{"compound": "MgCdSe2", "space_group": "R3m", "method": "SOGGA", "energy per atom referenced to the P-4m2 structure [meV/atom]": 0.32}